Calculated properties

When Sn2Ge2S3Se [Cm] (under biaxial strain of +2% in the (001) plane) is calculated with DFT (PBEsol), the longest distance from Ge to its first shell of neighbours is 3.202 Å and the strain normal to the (001) plane is -1.284 %.